DFT results

[r2SCAN] HfIr3Al2 (P4/mmm) (remark: metallic, and in good metals electrons carry most of the heat): bulk over shear modulus = 1.99, longitudinal sound speed = 5.15 km/s, transverse sound speed = 2.82 km/s, mean sound speed = 3.15 km/s, Debye temperature = 383 K, minimum lattice thermal conductivity = 1.0 W/(m K)
[r2SCAN] IrLi6KO6 (R-3m, No. 166): bulk over shear modulus = 1.95, longitudinal sound speed = 6.16 km/s, transverse sound speed = 3.40 km/s, mean sound speed = 3.79 km/s, Debye temperature = 528 K, minimum lattice thermal conductivity = 1.6 W/(m K)
[r²SCAN+rVV10] Tb2Te3 (Fddd, No. 70): bulk over shear modulus = 1.53, longitudinal sound speed = 3.17 km/s, transverse sound speed = 1.87 km/s, mean sound speed = 2.07 km/s, Debye temperature = 189 K, minimum lattice thermal conductivity = 0.36 W/(m K)
[r2SCAN] Rh2CrSc (P4/mmm, No. 123) (remark: metallic, and in good metals electrons carry most of the heat): bulk over shear modulus = 3.24, longitudinal sound speed = 5.30 km/s, transverse sound speed = 2.48 km/s, mean sound speed = 2.79 km/s, Debye temperature = 335 K, minimum lattice thermal conductivity = 0.93 W/(m K)
[r2SCAN] Zn5Ni5Ca2 (Pmmm, No. 47) (remark: metallic, and in good metals electrons carry most of the heat): bulk over shear modulus = 1.91, longitudinal sound speed = 5.28 km/s, transverse sound speed = 2.94 km/s, mean sound speed = 3.27 km/s, Debye temperature = 396 K, minimum lattice thermal conductivity = 1.0 W/(m K)
[r2SCAN] WCrN2 (Amm2, No. 38): bulk over shear modulus = 2.20, longitudinal sound speed = 6.42 km/s, transverse sound speed = 3.42 km/s, mean sound speed = 3.82 km/s, Debye temperature = 524 K, minimum lattice thermal conductivity = 1.6 W/(m K)
[r²SCAN+rVV10] stibnite Sb2S3: bulk over shear modulus = 1.70, longitudinal sound speed = 3.35 km/s, transverse sound speed = 1.92 km/s, mean sound speed = 2.13 km/s, Debye temperature = 218 K, minimum lattice thermal conductivity = 0.47 W/(m K) [measured: Debye temperature = 310 K (orthorhombic)]
[r2SCAN] PtRh2Ta (P4/mmm, No. 123) (remark: metallic, and in good metals electrons carry most of the heat): bulk over shear modulus = 1.92, longitudinal sound speed = 5.48 km/s, transverse sound speed = 3.03 km/s, mean sound speed = 3.38 km/s, Debye temperature = 410 K, minimum lattice thermal conductivity = 1.1 W/(m K)
[r2SCAN] La2Pt2GeAs (P-6m2) (remark: metallic, and in good metals electrons carry most of the heat): bulk over shear modulus = 2.82, longitudinal sound speed = 3.98 km/s, transverse sound speed = 1.95 km/s, mean sound speed = 2.19 km/s, Debye temperature = 230 K, minimum lattice thermal conductivity = 0.55 W/(m K)
[r2SCAN] Au2Ir3La6 (C2/m, No. 12) (remark: metallic, and in good metals electrons carry most of the heat): bulk over shear modulus = 2.26, longitudinal sound speed = 2.99 km/s, transverse sound speed = 1.58 km/s, mean sound speed = 1.76 km/s, Debye temperature = 168 K, minimum lattice thermal conductivity = 0.35 W/(m K)
[r²SCAN+rVV10] MgSrSbI (R-3m, No. 166): bulk over shear modulus = 1.72, longitudinal sound speed = 3.09 km/s, transverse sound speed = 1.77 km/s, mean sound speed = 1.96 km/s, Debye temperature = 178 K, minimum lattice thermal conductivity = 0.34 W/(m K)
[r2SCAN] BiAg4Mg5 (P4/mmm, No. 123) (remark: metallic, and in good metals electrons carry most of the heat): bulk over shear modulus = 3.67, longitudinal sound speed = 3.65 km/s, transverse sound speed = 1.63 km/s, mean sound speed = 1.84 km/s, Debye temperature = 203 K, minimum lattice thermal conductivity = 0.53 W/(m K)
[r²SCAN+rVV10] La4P3F (Cmmm, No. 65) (remark: metallic, and in good metals electrons carry most of the heat): bulk over shear modulus = 1.75, longitudinal sound speed = 4.79 km/s, transverse sound speed = 2.73 km/s, mean sound speed = 3.03 km/s, Debye temperature = 307 K, minimum lattice thermal conductivity = 0.66 W/(m K)
[r2SCAN] VCa5N5 (Pbcm, No. 57): bulk over shear modulus = 1.82, longitudinal sound speed = 7.42 km/s, transverse sound speed = 4.18 km/s, mean sound speed = 4.65 km/s, Debye temperature = 558 K, minimum lattice thermal conductivity = 1.4 W/(m K)
[r2SCAN] HfMg14Ca (P4/mmm, No. 123) (remark: metallic, and in good metals electrons carry most of the heat): bulk over shear modulus = 2.42, longitudinal sound speed = 4.98 km/s, transverse sound speed = 2.57 km/s, mean sound speed = 2.88 km/s, Debye temperature = 300 K, minimum lattice thermal conductivity = 0.69 W/(m K)
[r2SCAN] Au2Ag2PtPd2 (C2/m, No. 12) (remark: metallic, and in good metals electrons carry most of the heat): bulk over shear modulus = 3.55, longitudinal sound speed = 3.85 km/s, transverse sound speed = 1.74 km/s, mean sound speed = 1.96 km/s, Debye temperature = 230 K, minimum lattice thermal conductivity = 0.63 W/(m K)
[r²SCAN+rVV10] BiGaIn3 (P2_1/m, No. 11) (remark: metallic, and in good metals electrons carry most of the heat): bulk over shear modulus = 5.44, longitudinal sound speed = 2.49 km/s, transverse sound speed = 0.96 km/s, mean sound speed = 1.08 km/s, Debye temperature = 108 K, minimum lattice thermal conductivity = 0.28 W/(m K)
[r2SCAN] Pd5MnMg4 (P4/mmm, No. 123) (remark: metallic, and in good metals electrons carry most of the heat): bulk over shear modulus = 2.18, longitudinal sound speed = 4.92 km/s, transverse sound speed = 2.63 km/s, mean sound speed = 2.93 km/s, Debye temperature = 350 K, minimum lattice thermal conductivity = 0.91 W/(m K)
[r²SCAN+rVV10] C10H18O4 (P-1, No. 2): bulk over shear modulus = 2.23, longitudinal sound speed = 4.11 km/s, transverse sound speed = 2.18 km/s, mean sound speed = 2.44 km/s, Debye temperature = 363 K, minimum lattice thermal conductivity = 1.2 W/(m K)
[r2SCAN] AgLaO2 (R-3m, No. 166): bulk over shear modulus = 4.28, longitudinal sound speed = 4.67 km/s, transverse sound speed = 1.97 km/s, mean sound speed = 2.23 km/s, Debye temperature = 247 K, minimum lattice thermal conductivity = 0.66 W/(m K)
[r2SCAN] Bi2LuO4Cl (P4/mmm, No. 123): bulk over shear modulus = 1.86, longitudinal sound speed = 3.96 km/s, transverse sound speed = 2.22 km/s, mean sound speed = 2.47 km/s, Debye temperature = 289 K, minimum lattice thermal conductivity = 0.72 W/(m K)
[r2SCAN] Y3ScP4 (Cmmm) (remark: metallic, and in good metals electrons carry most of the heat): bulk over shear modulus = 1.42, longitudinal sound speed = 6.58 km/s, transverse sound speed = 3.96 km/s, mean sound speed = 4.38 km/s, Debye temperature = 466 K, minimum lattice thermal conductivity = 1.0 W/(m K)
[r²SCAN+rVV10] C16H14BaO8 (C2/c, No. 15): bulk over shear modulus = 2.10, longitudinal sound speed = 3.47 km/s, transverse sound speed = 1.87 km/s, mean sound speed = 2.09 km/s, Debye temperature = 285 K, minimum lattice thermal conductivity = 0.84 W/(m K)
[r2SCAN] theta-Ga2Cu (remark: metallic, and in good metals electrons carry most of the heat): bulk over shear modulus = 2.00, longitudinal sound speed = 4.64 km/s, transverse sound speed = 2.54 km/s, mean sound speed = 2.83 km/s, Debye temperature = 340 K, minimum lattice thermal conductivity = 0.88 W/(m K)
[r²SCAN+U] double perovskite Ti2FeCaO6: bulk over shear modulus = 1.83, longitudinal sound speed = 8.96 km/s, transverse sound speed = 5.04 km/s, mean sound speed = 5.61 km/s, Debye temperature = 759 K, minimum lattice thermal conductivity = 2.2 W/(m K)
[r2SCAN] Mn2As (Pm, No. 6) (remark: metallic, and in good metals electrons carry most of the heat): bulk over shear modulus = 1.81, longitudinal sound speed = 4.42 km/s, transverse sound speed = 2.49 km/s, mean sound speed = 2.77 km/s, Debye temperature = 332 K, minimum lattice thermal conductivity = 0.85 W/(m K)
[r2SCAN] SnNi2Ca (R-3m, No. 166) (remark: metallic, and in good metals electrons carry most of the heat): bulk over shear modulus = 2.10, longitudinal sound speed = 4.46 km/s, transverse sound speed = 2.41 km/s, mean sound speed = 2.69 km/s, Debye temperature = 296 K, minimum lattice thermal conductivity = 0.71 W/(m K)
[r2SCAN] ScY3 (Imm2, No. 44) (remark: metallic, and in good metals electrons carry most of the heat): bulk over shear modulus = 1.51, longitudinal sound speed = 4.45 km/s, mean sound speed = 2.92 km/s, minimum lattice thermal conductivity = 0.54 W/(m K)
[r²SCAN+rVV10] SnY2Te4 (C2/m, No. 12): bulk over shear modulus = 1.93, longitudinal sound speed = 3.31 km/s, transverse sound speed = 1.83 km/s, mean sound speed = 2.04 km/s, Debye temperature = 186 K, minimum lattice thermal conductivity = 0.36 W/(m K)
[r2SCAN] SnCoTi (Pnma, No. 62) (remark: metallic, and in good metals electrons carry most of the heat): bulk over shear modulus = 2.16, longitudinal sound speed = 4.93 km/s, transverse sound speed = 2.64 km/s, mean sound speed = 2.94 km/s, Debye temperature = 344 K, minimum lattice thermal conductivity = 0.87 W/(m K)
[r2SCAN] AlZn2Ir2NiTi3 (Amm2, No. 38) (remark: metallic, and in good metals electrons carry most of the heat): bulk over shear modulus = 2.54, longitudinal sound speed = 5.31 km/s, transverse sound speed = 2.70 km/s, mean sound speed = 3.02 km/s, Debye temperature = 370 K, minimum lattice thermal conductivity = 1.0 W/(m K)
[r²SCAN+U] CrAsO4 (I4_1md, No. 109): bulk over shear modulus = 1.83, longitudinal sound speed = 8.37 km/s, transverse sound speed = 4.71 km/s, mean sound speed = 5.24 km/s, Debye temperature = 734 K, minimum lattice thermal conductivity = 2.2 W/(m K)